r²SCAN+U shifted to the HSE06 gap run on RbK2VF6 (space group P21/c) finished: n(0) = 1.43, clamped-ion dielectric permittivity ε(∞) = 2.04, n at 589 nm = 1.44, long-wavelength birefringence = 0.005, birefringence at 589 nm = 0.006, Abbe coefficient = 85
r²SCAN+U shifted to the HSE06 gap run on LaBi4Fe5O15 (space group P1) finished: n(0) = 2.43, clamped-ion dielectric permittivity ε(∞) = 5.93, n at 589 nm = 2.56, long-wavelength birefringence = 0.086, birefringence at 589 nm = 0.109, Abbe coefficient = 14
r²SCAN shifted to the HSE06 gap run on Gd(SeO3)F (space group P-1) finished: n(0) = 1.72, clamped-ion dielectric permittivity ε(∞) = 2.94, n at 589 nm = 1.74, long-wavelength birefringence = 0.166, birefringence at 589 nm = 0.178, Abbe coefficient = 46
r²SCAN shifted to the HSE06 gap run on Fr2KYbF6 (space group Fm-3m) finished: n(0) = 1.43, clamped-ion dielectric permittivity ε(∞) = 2.05, n at 589 nm = 1.44, Abbe coefficient = 150, optical absorption edge at 1 μm⁻¹ (direct transitions only) = 9.01 eV, computed E_onset − E_g = 2.23 eV
r²SCAN shifted to the HSE06 gap run on Na3Sc2PuSe6 (space group C2/m) finished: n(0) = 2.33, clamped-ion dielectric permittivity ε(∞) = 5.44, n at 589 nm = 2.47, long-wavelength birefringence = 0.206, birefringence at 589 nm = 0.282, optical absorption edge at 1 μm⁻¹ (direct transitions only) = 2.65 eV
r²SCAN shifted to the HSE06 gap run on CsTcF5 (space group Pmc21) finished: n(0) = 1.56, clamped-ion dielectric permittivity ε(∞) = 2.42, n at 589 nm = 1.57, long-wavelength birefringence = 0.008, birefringence at 589 nm = 0.006, Abbe coefficient = 46
r²SCAN+rVV10 shifted to the HSE06 gap run on Rb2BaPaS4 (space group P2/m) finished: n(0) = 2.04, clamped-ion dielectric permittivity ε(∞) = 4.14, n at 589 nm = 2.18, long-wavelength birefringence = 0.117, birefringence at 589 nm = 0.246, optical absorption edge at 1 μm⁻¹ (direct transitions only) = 2.14 eV
r²SCAN shifted to the HSE06 gap run on BaFeN2 (space group Cmce) finished: n(0) = 3.26, clamped-ion dielectric permittivity ε(∞) = 10.6, n at 589 nm = 3.23, long-wavelength birefringence = 0.865, birefringence at 589 nm = 0.222, optical absorption edge at 1 μm⁻¹ (direct transitions only) = 1.76 eV